First-principles data

compound	space group	method	remark	result
In1 Ru2 Y5	No. 140	DFT-r2SCAN	-	volume of the unit cell 817.3 Å³; number of formula units Z 4; volume per atom 25.54 Å³
Ni2Cu3	P-3m1	MACE-MPA-0 (machine-learned potential)	-	cell volume 65.41 Å³; number of atoms in the cell 5; volume per atom 13.08 Å³
Al3 Nb2	No. 43	PET-OMAD-S (machine-learned potential)	-	conventional cell volume (Z = 8) 642.6 Å³
O2 Sc6 Ta1 V1	No. 225	DFT-PBEsol	-	cell volume V (Z = 4) 665.7 Å³; volume per atom 16.64 Å³
NaB3S5	P1	r2SCAN+rVV10	-	unit cell volume 167.3 Å³; number of formula units Z 1
Si3 Zr1	No. 63	DFT-r2SCAN	-	cell volume V 2784 Å³; number of atoms in the cell 160
Cs2 O4 Sc1 Y1	No. 164	DFT-PBEsol	-	unit cell volume 135.0 Å³; number of atoms in the cell 8; volume per atom 16.87 Å³
Hf4 S12 Sn1 Ti1	No. 2	rev-vdW-DF2	-	unit-cell volume 394.4 Å³; number of formula units Z 1
Ag1 Al1 Mg1	No. 63	EAM (force field)	-	unit cell volume (Z = 4) 235.9 Å³
strontium titanium oxide	No. 99	rigid-ion Morse (force field)	doubtful	unit cell volume 60.36 Å³; number of atoms in the cell 5
Ag2 Cl1 F1	No. 166	DFT-PBE	-	unit cell volume (hexagonal axes) 221.6 Å³; number of formula units Z 3
Co2Ga	Cmmm	DFT-PBEsol	-	conventional cell volume (Z = 2) 67.82 Å³; volume per atom 11.30 Å³
Pd1 S1 Se1	No. 29	PET-MAD-S 1.6 (machine-learned potential)	-	volume of the conventional unit cell 254.5 Å³; number of atoms in the cell 12
Ba1 Ga3 Pd1	No. 63	DFT-r2SCAN	-	unit cell volume 434.2 Å³; number of formula units Z 4; volume per atom 21.71 Å³
ScInGaN3	P3m1	PET-OMat-S (machine-learned potential)	-	unit cell volume (Z = 1) 68.70 Å³; volume per atom 11.45 Å³
Mn6FeInO2	Fm-3m	SevenNet-0 (machine-learned potential)	-	volume of the conventional unit cell 669.4 Å³; number of formula units Z 4; volume per atom 16.74 Å³
Ag1 Mg1 Se4 Zn2	No. 42	DFT-PBEsol	-	unit cell volume (32 atoms) 764.9 Å³
Br6 Cs1 In1 Pb1	No. 149	SevenNet-l3i5 (machine-learned potential)	-	unit cell volume (9 atoms) 403.3 Å³
La1 Y4	No. 166	DFT-PBEsol	-	volume of the conventional unit cell (hexagonal axes) 472.3 Å³; number of formula units Z 3; volume per atom 31.49 Å³
CaCoGeSi2	I4mm	DFT-r2SCAN	-	cell volume V (Z = 2) 162.7 Å³
La1 N4 Sc1 Sr3	No. 1	DFT-r2SCAN	-	volume of the conventional unit cell 347.4 Å³; number of atoms in the cell 18
Ag1 F4 Mn1	No. 14	r2SCAN+U	-	volume of the conventional unit cell (12 atoms) 156.2 Å³
Pb3 S1 Se2	No. 164	DFT (LDA)	-	unit cell volume (6 atoms) 157.1 Å³
Ga4 In1 P5	No. 119	PET-OMat-S (machine-learned potential)	-	unit cell volume 438.3 Å³; number of atoms in the cell 20
Co1 Cu1 O2	No. 12	r2SCAN+U	-	unit cell volume 79.20 Å³; number of formula units Z 2
As1 F5 K1 O1 Rb1	No. 44	DFT-r2SCAN	-	unit cell volume (18 atoms) 296.5 Å³
Al2 In1 N4 Sc1	No. 99	DFT-PBEsol	-	unit cell volume 82.39 Å³; number of formula units Z 1
nickel	-	revTPSS	-	unit cell volume (4 atoms) 41.40 Å³
BiF3	P63/mmc	r2SCAN+rVV10	-	volume of the conventional unit cell (Z = 2) 101.9 Å³; volume per atom 12.74 Å³
Bi1 K2 Pb3	No. 166	SevenNet-l3i5 (machine-learned potential)	-	unit cell volume (hexagonal axes) 664.0 Å³; number of formula units Z 3; volume per atom 36.89 Å³
Rb2CoPu3O12	P-1	r2SCAN+U	-	unit cell volume (Z = 1) 285.1 Å³; volume per atom 15.84 Å³
Fe1 Ni4 Rh4	No. 139	DFT-r2SCAN	-	unit cell volume 222.8 Å³; number of formula units Z 2